crystal	space group	system	theory	remark	result	experimental value
Ca3SbI3	I4_132, no. 214	-	r2SCAN+rVV10	-	crystallographic density Dx 4.07 g/cm3; energy above the convex hull of competing phases -18 meV/atom; cohesive energy per atom 3.64 eV/atom	-
CsPt2As3	R-3m	-	r2SCAN meta-GGA	-	crystallographic density Dx 6.72 g/cm3; energy above the convex hull of competing phases 237 meV/atom; cohesive energy per atom 3.83 eV/atom; DOS at the Fermi level 0.13 per eV per atom	-
amorphous Co–Ti–B–P (67 at.% Co, 10 at.% Ti, 5 at.% B and 18 at.% P)	-	-	r2SCAN meta-GGA	a learned potential made the glass	mass density ρm 7.56 g/cm3	-
LaSbO4	P21/c	-	r2SCAN+rVV10	-	crystallographic density Dx 6.18 g/cm3; cohesive energy per atom 5.70 eV/atom	-
CuS	Fm-3m, no. 225	-	DFT (PBEsol)	-	crystallographic density Dx 5.717 g/cm3; mean NN distance 2.403 angstrom; a 4.807 angstrom; mean distance between the copper site and the 6 closest atoms 2.403 angstrom	CuS (hexagonal, P63/mmc): density 4.68 g/cm³ (293 K)
PtSO4	C2/c, no. 15	-	r2SCAN meta-GGA	-	crystallographic density Dx 5.65 g/cm3; energy above the convex hull of competing phases 25 meV/atom; cohesive energy per atom 4.29 eV/atom	-
LaCoPO	P4/nmm, no. 129	-	r2SCAN meta-GGA	-	crystallographic density Dx 6.22 g/cm3; energy above the convex hull of competing phases -55 meV/atom; cohesive energy per atom 5.82 eV/atom; DOS at the Fermi level 0.22 per eV per atom	-
perovskite LaRhO3	-	-	r2SCAN meta-GGA	-	crystallographic density Dx 7.68 g/cm3; cohesive energy per atom 5.96 eV/atom	density 7.866 g/cm³ (perovskite, from unit-cell volume)
Tl2S	P31m	-	r2SCAN+rVV10	-	crystallographic density Dx 8.43 g/cm3; energy above the convex hull of competing phases -84 meV/atom; cohesive energy per atom 3.01 eV/atom	Tl2S (R-3): cohesive energy 2.52 eV per atom (heats of formation); Tl2S (carlinite, R-3): density 8.1 g/cm³
K2CoP4O12	Cc	-	r2SCAN+U	-	crystallographic density Dx 2.88 g/cm3	-
ZrTi2Ni3As	Pmm2, no. 25	-	r2SCAN meta-GGA	-	crystallographic density Dx 7.35 g/cm3; energy above the convex hull of competing phases 86 meV/atom; cohesive energy per atom 5.21 eV/atom; DOS at the Fermi level 0.54 per eV per atom	-
Ca2Pt7InP3	I-4m2	-	r2SCAN meta-GGA	-	crystallographic density Dx 12.31 g/cm3; energy above the convex hull of competing phases -34 meV/atom; cohesive energy per atom 5.30 eV/atom; DOS at the Fermi level 0.31 per eV per atom	-
Ni4SiP6S	R3, no. 146	-	r2SCAN meta-GGA	-	crystallographic density Dx 4.91 g/cm3; cohesive energy per atom 4.32 eV/atom; DOS at the Fermi level 0.02 per eV per atom	-
ZrS	P4/nmm, no. 129	-	r2SCAN meta-GGA	-	crystallographic density Dx 5.68 g/cm3	-
CrNi5Pt6	Immm, no. 71	-	r2SCAN meta-GGA	-	crystallographic density Dx 15.8 g/cm3	-
SrLa2Ni	R3m	-	r2SCAN meta-GGA	-	crystallographic density Dx 4.64 g/cm3	-
CoPd6Pt	C2/m, no. 12	-	r2SCAN meta-GGA	-	crystallographic density Dx 12.7 g/cm3	-
CdTe	P42/mnm	-	r2SCAN+rVV10	-	crystallographic density Dx 5.47 g/cm3	CdTe (cubic, F-43m): density 5.86 g/cm³
InGe3N3	C2/m, no. 12	-	r2SCAN meta-GGA	-	crystallographic density Dx 5.29 g/cm3; energy above the convex hull of competing phases 141 meV/atom; cohesive energy per atom 4.04 eV/atom	-
amorphous Hf-Al-O-N (cation ratio Hf:Al = 55:45, N/(N+O) = 0.5)	-	-	r2SCAN+rVV10	a learned potential made the glass	mass density ρm 7.46 g/cm3	-
CrPd9Ag2	P4/mmm, no. 123	collinear AFM, moments changing sign from one (100) plane to the next	r2SCAN meta-GGA	-	crystallographic density Dx 11.12 g/cm3; mean NN distance 2.759 angstrom	-
ZrB12	Fm-3m, no. 225	-	r2SCAN meta-GGA	-	crystallographic density Dx 3.63 g/cm3; energy above the convex hull of competing phases 17 meV/atom; cohesive energy per atom 6.38 eV/atom; DOS at the Fermi level 0.10 per eV per atom	density 3.6 g/cm³
SnSe2	Pbcn, no. 60	-	r2SCAN meta-GGA	-	crystallographic density Dx 5.771 g/cm3; mean NN distance 2.674 angstrom; a 6.225 angstrom; lattice parameter b 7.634 angstrom; lattice constant c 6.700 angstrom; mean distance between the selenium site and the 3 closest atoms 2.728 angstrom	SnSe2 (trigonal, P-3m1): density 6.01 g/cm³
chalcopyrite BeSnAs2	-	-	r2SCAN meta-GGA	-	crystallographic density Dx 5.17 g/cm3; energy above the convex hull of competing phases -73 meV/atom; cohesive energy per atom 3.43 eV/atom	-